In the laboratory, Lu2O2S (La2O3 type, P-3m1, Z = 1) shows a unit cell volume of 77.27 Å³.